With r²SCAN+rVV10, we obtain for KCu3Te2 (space group C2/m, no. 12) a volume of the conventional unit cell (24 atoms) of 546.0 Å³.